Simulation summary

r²SCAN gives RuGe2 [C2/m] (at 5 GPa) a longest Ru bond length in the first coordination shell of 3.053 Å and a volume change of -2.937 %.